Calculated properties

Formula & Symmetry & Method & Remark & Result \\
\hline
RhNiCuAl$_3$ & P4mm, no. 99 & MACE-MPA-0 (machine-learned potential) & - & volume of the conventional unit cell 77.09 Å³; number of atoms in the cell 6 \\
HfCuIn & P$\bar{6}$2m, no. 189 & SevenNet-0 (machine-learned potential) & doubtful: it relaxed to a cell whose proportions differ from the given one's by over 8% & volume of the conventional unit cell 164.1 Å³; number of atoms in the cell 9 \\
LaTi2PdRh & I4mm & LDA & - & volume of the conventional unit cell 192.1 Å³; number of formula units Z 2; volume per atom 19.21 Å³ \\
TiAuZnGa & Pmmm, no. 47 & r2SCAN+SOC & - & volume of the conventional unit cell (Z = 1) 62.25 Å³ \\